Simulation summary

CsDyS2 (P63/mmc) by GW (G₀W₀@r²SCAN) (remark: 4f levels left out) => theoretical energy gap 3.9 eV
Br2HgNa2O (Cmcm) by DFT-HSE06 => theoretical energy gap 4.0 eV
NP3Zn6 (P4_2/nmc) by DFT-r2SCAN => theoretical energy gap 0.0 eV
Au2Ca2CoNiP4 (C222) by HISS (remark: doubtful: the cell isn't fully relaxed) => theoretical energy gap 0.0 eV
CaMgO6Ti2 (R3) by DFT-HSE06 => theoretical energy gap 5.3 eV
TiSe (titanium(II) selenide) (P6_3/mmc) by DFT-HSE06 => theoretical energy gap 0.0 eV
(100) ordered In0.6Ga0.4Sb surface (I-4m2), thickness t = 9.0 Å by DFT-HSE06 => theoretical energy gap 1.0 eV
BiGa3GeLiSb (R3m) by r²SCAN+D4 => theoretical energy gap 0.0 eV
Mn3Ga2Al (Cmmm), +4.5% shear strain between [010] and [001] by DFT-HSE06 => theoretical energy gap 0.0 eV
BaNiGe (Cmce), (001) surface, 11.6 Å film by r²SCAN+rVV10 => theoretical energy gap 0.0 eV
AlBNP (Pmc2_1), under biaxial strain of +3% in the (100) plane, other dimensions fixed by GW (G₀W₀@r²SCAN) => theoretical energy gap 1.8 eV
SnTi3, (110) surface slab, thickness ~10 Å, Si replacing the outermost Sn atoms by DFT-r2SCAN => theoretical energy gap 0.0 eV
zinc-blende calcium monosulfide by DFT-HSE06 => theoretical energy gap 4.6 eV [lab value: CaS (Fm-3m): band gap = 4.4 eV (indirect)]
Cu4ScSi4Zr2 (Immm) by DFT-r2SCAN => theoretical energy gap 0.0 eV
AsPdPt5 (P4/mmm) by DFT-r2SCAN => theoretical energy gap 0.0 eV
AgCl6Rb2Rh (Fm-3m) by DFT-HSE06 => theoretical energy gap 2.3 eV